Within r²SCAN+D3(BJ), HfZrS3Te (Cm) (+1.5% biaxial strain in the (100) plane, other dimensions held) is found to have an energy relative to the unstrained cell of 4.916 meV/atom and a mean in-plane stress, positive in tension of 2.043 GPa.

Within r²SCAN+rVV10, C12H12CuN10O6 (P-1) is found to have a shear modulus of 7.0 GPa, a Young's modulus of 18.5 GPa, a Poisson ratio of 0.31, a density of 1.89 g/cm³, a hydrostatic bulk modulus of 16.5 GPa and a universal anisotropy index of 1.4.

Cs3KH4 (Cmmm) was studied in r²SCAN+rVV10, where its field gradient Vzz (K) equals 0.54 ×10²¹ V/m², its field gradient's asymmetry (K) equals 0.79, its quadrupole coupling size (K) equals 0.791 MHz and its highest NQR line (K) equals 0.435 MHz.

Within r²SCAN, Hf2ZrTaCo8 (R3m) is found to have a nearest neighbours (Co–Co) of 2.42 Å, a nearest neighbours (Zr–Co) of 2.80 Å, a nearest neighbours (Ta–Co) of 2.81 Å and a nearest neighbours (Hf–Co) of 2.83 Å.